First-principles data

At the r2SCAN, harmonic, at constant volume level, CaScO(BO3) in Pnma shows a lattice specific heat at 298 K in the harmonic approximation (r2SCAN) of 119.0 J/(mol K).

At the r2SCAN, harmonic, at constant volume level, TaCoSi in Pnma shows a lattice specific heat at 298 K in the harmonic approximation (r2SCAN) of 64.5 J/(mol K).